{"compound": "CrCu5", "space_group": "C2/m", "method": "r2SCAN meta-GGA", "unit cell volume (Z = 2) [Å³]": 145.5}
{"compound": "InGaAl4P6", "space_group": "P3m1", "method": "GFN1-xTB (tight binding)", "unit cell volume [Å³]": 268.3, "number of atoms in the cell": 12}
{"compound": "CsRbNa2Se2", "space_group": "P4mm", "method": "PET-OMat-S+D3(BJ) (machine-learned potential)", "unit cell volume [Å³]": 189.4, "number of atoms in the cell": 6}
{"compound": "Ti6Al2C", "space_group": "Fm-3m", "method": "MS-PBEl", "unit cell volume (36 atoms) [Å³]": 563.7}
{"compound": "HfSnPtS2Se4", "space_group": "Cm", "method": "rev-vdW-DF2", "unit cell volume (18 atoms) [Å³]": 416.8}
{"compound": "elpasolite Cs2NaScF6", "space_group": "Fm-3m", "method": "r2SCAN+rVV10", "unit cell volume [Å³]": 669.6, "number of formula units Z": 4}
{"compound": "Al3Ga2PAs4", "space_group": "R3m", "method": "PBE+D3(BJ)", "unit cell volume (hexagonal axes, 30 atoms) [Å³]": 673.4}
{"compound": "Mg2O", "space_group": "P4/nmm", "method": "r2SCAN meta-GGA", "unit cell volume [Å³]": 161.5, "number of formula units Z": 4}
{"compound": "TiW", "space_group": "Cmmm", "method": "MACE-MPA-0 (machine-learned potential)", "unit cell volume [Å³]": 64.29, "number of atoms in the cell": 4}
{"compound": "Cs2HgSe2", "space_group": "Pbam", "method": "RPBE", "unit cell volume (Z = 2) [Å³]": 496.1}
{"compound": "AlInB2O6", "space_group": "R-3", "method": "MACE-MPA-0 (machine-learned potential)", "unit cell volume (hexagonal axes, 30 atoms) [Å³]": 282.8}
{"compound": "PbTiH4", "space_group": "R-3m", "method": "optB88-vdW", "unit cell volume (hexagonal axes, 18 atoms) [Å³]": 201.8}
{"compound": "Sc2H4S", "space_group": "R-3m", "method": "r2SCAN meta-GGA", "unit cell volume (hexagonal axes) [Å³]": 201.2, "number of atoms in the cell": 21}
{"compound": "Y3CuAu2", "space_group": "P-3m1", "method": "GGA-PBEsol", "unit cell volume [Å³]": 130.2, "number of formula units Z": 1, "volume per atom [Å³]": 21.70}
{"compound": "Al3GaN2As2", "space_group": "Amm2", "method": "PET-OMAD-S (machine-learned potential)", "unit cell volume (16 atoms) [Å³]": 253.8, "volume per atom [Å³]": 15.87}
{"compound": "Rb3NpSb2Te6", "space_group": "C2/m", "method": "r2SCAN+rVV10", "unit cell volume (Z = 2) [Å³]": 902.4}